DFT results

* Ti4CoBi2 in I4/mcm, (101) surface, 8.7 Å film: r²SCAN (remark: doubtful: it includes the strain energy of another functional's geometry) surface formation energy 1.57 J/m²